Simulation summary

According to Boltzmann equation in PET-MAD (on a structure that the potential relaxed and DFT didn't), SrRh2O4 in P2/m (temperature: 300) has an orientationally averaged κph at T = 300 K from the BTE with MLIP force constants of 16.50 W/mK, a BTE-calculated κ_latt in the direction of easiest heat flow at 300 K (ML interatomic potential) of 25.30 W/mK, a lowest directional lattice thermal conductivity at 300 K from the Boltzmann transport equation with a machine-learning interatomic potential of 6.50 W/mK, a lattice thermal conductivity anisotropy ratio κ_max/κ_min at 300 K (BTE, machine-learned potential) of 3.92, a directionally averaged lattice thermal conductivity κL of the isotopically pure crystal at 300 K from the phonon BTE with an ML potential of 16.60 W/mK and an average phonon linewidth-to-frequency ratio at 300 K from the Boltzmann transport equation with a machine-learned interatomic potential of 1.0 %.